CO2 (#62) | r²SCAN+D4 | volume of the unit cell (12 atoms): 168.9 Å³
CsMgI3 (#194) | r²SCAN+rVV10 | volume of the unit cell: 400.7 Å³ | number of formula units Z: 2
GaY5N6 (#38) | PET-MAD-S 1.6 (machine-learned potential) | volume of the unit cell (Z = 2): 388.8 Å³
CeOs5B4 (#10) | DFT-r2SCAN | volume of the unit cell (Z = 1): 123.6 Å³ | volume per atom: 12.36 Å³
MnC3Se (P-3m1) | r²SCAN+rVV10 | volume of the unit cell: 157.4 Å³ | number of atoms in the cell: 10
SrLaNi4 (#216) | DFT-r2SCAN | volume of the unit cell (24 atoms): 392.0 Å³
Cs2TeOF4 (#63) | r²SCAN+rVV10 | volume of the unit cell (32 atoms): 670.4 Å³
GaAlP2 (#160) | GFN1-xTB (tight binding) | volume of the unit cell (hexagonal axes): 262.9 Å³ | number of formula units Z: 3
ZrNiGa2 (I4mm) | DFT-r2SCAN | volume of the unit cell: 1221 Å³ | number of atoms in the cell: 80
Ni2Cu2InSn (P-6m2) | DFT-HSE06 | volume of the unit cell: 86.13 Å³ | number of atoms in the cell: 6
NbAs (#109) | SevenNet-0 (machine-learned potential) | volume of the unit cell: 143.9 Å³ | number of formula units Z: 4
tetragonal BiOCl (P4/nmm) | rev-vdW-DF2 | volume of the unit cell: 113.2 Å³ | number of formula units Z: 2
SbAsO4 (#11) | SevenNet-0+D3(BJ) (machine-learned potential) | volume of the unit cell (12 atoms): 178.6 Å³
Pb4SCl6 (Cm) | r²SCAN+rVV10 | volume of the unit cell (22 atoms): 585.2 Å³ | volume per atom: 26.60 Å³
LaKF4 (#123) | DFT-PBEsol | volume of the unit cell: 100.9 Å³ | number of atoms in the cell: 6 | volume per atom: 16.81 Å³
HfTaIr6 (Fm-3m) | DFT-PBEsol | volume of the unit cell: 475.2 Å³ | number of atoms in the cell: 32
CsGaTe2 (#15) | r²SCAN+rVV10 | volume of the unit cell: 637.6 Å³ | number of atoms in the cell: 16
ordered PbZr0.5Ti0.5O3 (#25) | SCAN | volume of the unit cell: 137.3 Å³ | number of atoms in the cell: 10
Ir4Al5Ge (#65) | DFT-PBEsol | volume of the unit cell: 281.6 Å³ | number of formula units Z: 2 | volume per atom: 14.08 Å³
NiSi (#225) | DFT (LDA) | volume of the unit cell: 99.64 Å³ | number of atoms in the cell: 8
Sr2MgMoN4 (#62) | DFT-PBEsol | volume of the unit cell (32 atoms): 477.8 Å³
Ca2SnMoO6 (P21/c) | DFT-r2SCAN | volume of the unit cell (20 atoms): 243.8 Å³
SrBPO5 (#152) | DFT-r2SCAN | volume of the unit cell: 278.4 Å³ | number of formula units Z: 3
Rb2Cr2O7 (C2/c) | DFT-r2SCAN | volume of the unit cell (44 atoms): 781.4 Å³